{"formula": "Sc2TiO5", "sg": "Cmcm", "xc": "r2SCAN", "mass density [g/cc]": 3.62, "E_coh per atom [eV/atom]": 7.02}
{"formula": "CdZnTe2", "sg": "R3m", "case": "Ho on Cd's site, in the growth that favours it most", "xc": "r²SCAN+rVV10 with HSE06 band edges", "formation energy in the +1 charge state with the Fermi level at the valence band maximum [eV]": 0.33, "formation energy in the 0 charge state with the Fermi level at the valence band maximum [eV]": 2.00, "formation energy in the -1 charge state with the Fermi level at the valence band maximum [eV]": 3.80}
{"formula": "HfZr4Nb2N7", "sg": "Cm", "case": "V_Zr^× center (site 4 of 4), 42-atom cell", "xc": "r2SCAN", "density of states N(E) averaged over approximately EF ± 0.4 eV [states/eV per atom]": 0.320}
{"formula": "WNiP", "sg": "P-62m", "xc": "PBEsol with spin–orbit coupling", "(1/ρ)(dρ/dT) at 300 K [% per K]": 0.38, "ρ(77 K) [uOhm cm]": 15, "8 nm wire resistivity at 300 K along the best of three axes [uOhm cm]": 130, "current-weighted carrier mean free path ℓ (300 K) [nm]": 2.5, "transport relaxation time τtr (Drude model, 300 K) [fs]": 6.5, "electronic part of the thermal conductivity at 300 K derived from the electrical resistivity via the W–F law [W/(m·K)]": 6.7}